DFT results

Calculations on strontium copper manganese oxide (Sr3CuMnO6) in C2/c with r2SCAN+U yield a rigidity modulus of 64 GPa and a tensile modulus of 161 GPa.

Calculations on α-sodium aluminate with DFT (r2SCAN) yield a rigidity modulus of 107 GPa and a tensile modulus of 260 GPa.

Calculations on lanthanum cadmium arsenide (LaCd3As3) in Ama2 with r2SCAN+rVV10 yield a rigidity modulus of 29 GPa and a tensile modulus of 74 GPa.

Calculations on MgPt5Zn4 in P4/mmm with DFT (r2SCAN) yield a rigidity modulus of 72.0 GPa, a tensile modulus of 191 GPa, a Poisson's ratio of 0.33, a density of 14.5 g/cm^3, a bulk modulus of 184 GPa and a Ranganathan–Ostoja-Starzewski anisotropy index of 0.72.

Calculations on intermetallic YAuIn3 in I4mm with DFT (r2SCAN) yield a rigidity modulus of 28.2 GPa, a tensile modulus of 74.8 GPa, a Poisson's ratio of 0.32, a density of 8.61 g/cm^3, a bulk modulus of 70.9 GPa and a Ranganathan–Ostoja-Starzewski anisotropy index of 0.23.

With r2SCAN+rVV10, we obtain for BaCu2SiSe3S in P1 a rigidity modulus of 17.2 GPa, a tensile modulus of 45.1 GPa, a Poisson's ratio of 0.31, a density of 4.87 g/cm^3, a bulk modulus of 37.6 GPa and a Ranganathan–Ostoja-Starzewski anisotropy index of 1.5.

With DFT (r2SCAN), we obtain for Sr2GeO4 in Fd-3m a rigidity modulus of 56 GPa and a tensile modulus of 146 GPa.

With DFT (r2SCAN), we obtain for intermetallic Ti2FeNi in Fm-3m a rigidity modulus of 67.4 GPa and a tensile modulus of 176 GPa.

Calculations on Hf2CSb in P6_3/mmc with DFT (r2SCAN) yield a rigidity modulus of 63.1 GPa and a tensile modulus of 166 GPa.

Calculations on intermetallic La2Ag2Zn15 in R-3m with DFT (r2SCAN) yield a rigidity modulus of 44.3 GPa, a tensile modulus of 114 GPa, a Poisson's ratio of 0.28, a density of 7.74 g/cm^3, a bulk modulus of 87.6 GPa and a Ranganathan–Ostoja-Starzewski anisotropy index of 0.07.

With DFT (r2SCAN), we obtain for barium lanthanum zinc sulfide (BaLa2ZnS5) in I4/mcm a rigidity modulus of 35.0 GPa, a tensile modulus of 88.5 GPa, a Poisson's ratio of 0.27, a density of 4.85 g/cm^3, a bulk modulus of 62.9 GPa and a Ranganathan–Ostoja-Starzewski anisotropy index of 0.05.

Calculations on Ta2TeSe8 in I422 with r2SCAN+rVV10 yield a rigidity modulus of 9.9 GPa, a tensile modulus of 26.6 GPa, a Poisson's ratio of 0.35, a density of 6.47 g/cm^3, a bulk modulus of 28.3 GPa and a Ranganathan–Ostoja-Starzewski anisotropy index of 22.

With DFT (r2SCAN), we obtain for BiCuSCl2 in Cmcm a rigidity modulus of 21.4 GPa, a tensile modulus of 55.6 GPa, a Poisson's ratio of 0.30, a density of 5.68 g/cm^3, a bulk modulus of 41.3 GPa and a Ranganathan–Ostoja-Starzewski anisotropy index of 1.1.

With DFT (r2SCAN), we obtain for Sr2Cu4Al5 in Fmmm a rigidity modulus of 36.0 GPa, a tensile modulus of 91.4 GPa, a Poisson's ratio of 0.27, a density of 4.48 g/cm^3, a bulk modulus of 62.8 GPa and a Ranganathan–Ostoja-Starzewski anisotropy index of 2.0.

Calculations on D019 Mg0.25Cd0.75 with DFT (r2SCAN) yield a rigidity modulus of 17 GPa and a tensile modulus of 45 GPa. When it is measured, the shear modulus is 11 GPa (Voigt average from measured stiffnesses).

Calculations on Ag2AsS2 in C2/m with DFT (r2SCAN) yield a rigidity modulus of 9.7 GPa, a tensile modulus of 27.2 GPa, a Poisson's ratio of 0.40, a density of 5.15 g/cm^3, a bulk modulus of 43.9 GPa and a Ranganathan–Ostoja-Starzewski anisotropy index of 1.5. In experiments on Ag2AsS2 (dervillite, P2/c), the density is 5.62 g/cm³ (X-ray).

Calculations on hafnium cobalt copper germanide (Hf2CoCuGe2) in Pmc2_1 with DFT (r2SCAN) yield a rigidity modulus of 85 GPa and a tensile modulus of 216 GPa.

With DFT (r2SCAN), we obtain for intermetallic MgRhCu2 in P4/mmm a rigidity modulus of 52.1 GPa, a tensile modulus of 139 GPa, a Poisson's ratio of 0.33, a density of 7.98 g/cm^3, a bulk modulus of 140 GPa and a Ranganathan–Ostoja-Starzewski anisotropy index of 2.5.

Calculations on Mg6GeO8 in Fm-3m with DFT (r2SCAN) yield a rigidity modulus of 113 GPa and a tensile modulus of 272 GPa.

With DFT (r2SCAN), we obtain for intermetallic VFePt6 in P4/mmm a rigidity modulus of 105 GPa, a tensile modulus of 276 GPa, a Poisson's ratio of 0.32, a density of 18 g/cm^3, a bulk modulus of 253 GPa and a Ranganathan–Ostoja-Starzewski anisotropy index of 0.31.

Calculations on vanadium molybdenum telluride (V2MoTe6) in C2/m with r2SCAN+rVV10 yield a rigidity modulus of 21.4 GPa, a tensile modulus of 52.9 GPa, a Poisson's ratio of 0.24, a density of 6.92 g/cm^3, a bulk modulus of 31.9 GPa and a Ranganathan–Ostoja-Starzewski anisotropy index of 1.6.

Calculations on magnesium telluride in P6_3/mmc with r2SCAN+rVV10 yield a rigidity modulus of 29.6 GPa, a tensile modulus of 74.6 GPa, a Poisson's ratio of 0.26, a density of 4.85 g/cm^3, a bulk modulus of 51.8 GPa and a Ranganathan–Ostoja-Starzewski anisotropy index of 0.05. Experimentally, MgTe (wurtzite, P63mc) has a density of 3.85 g/cm³.

With DFT (r2SCAN), we obtain for calcium silver gold germanide (Ca3AgAu6Ge4) in Imm2 a rigidity modulus of 23.5 GPa, a tensile modulus of 64.9 GPa, a Poisson's ratio of 0.38, a density of 10.1 g/cm^3, a bulk modulus of 87.7 GPa and a Ranganathan–Ostoja-Starzewski anisotropy index of 0.66.

With DFT (r2SCAN), we obtain for intermetallic Cr2PdPt6 in C2/m a rigidity modulus of 87.3 GPa, a tensile modulus of 232 GPa, a Poisson's ratio of 0.33, a density of 17.2 g/cm^3, a bulk modulus of 225 GPa and a Ranganathan–Ostoja-Starzewski anisotropy index of 0.39.